First-principles data

| crystal | space group | theory | result |
|---|---|---|---|
| Hf2S3Se | Pm | rVV10 | conventional cell volume 282.3 Å³; number of formula units Z 2 |
| AuAlTe2 | I-42d | DFT-HSE06 | conventional cell volume (Z = 4) 477.9 Å³; volume per atom 29.87 Å³ |
| La3Pd5Ni2As4 | C2/m | DFT-PBE | conventional cell volume 520.5 Å³; number of formula units Z 2 |
| CsVS2 | C2/c | PET-OMat-S (machine-learned potential) | conventional cell volume (16 atoms) 506.9 Å³ |
| GaAlNAs | P3m1 | DFT-r2SCAN | conventional cell volume 66.12 Å³; number of atoms in the cell 4 |
| ZrAg5Sb | P4/mmm | DFT-PBEsol | conventional cell volume (Z = 1) 139.6 Å³ |
| V4W3 | I4/mmm | DFT-r2SCAN | conventional cell volume 201.6 Å³; number of formula units Z 2; volume per atom 14.40 Å³ |
| ZrWN2 | P-6m2 | DFT-PBE | conventional cell volume (4 atoms) 45.06 Å³ |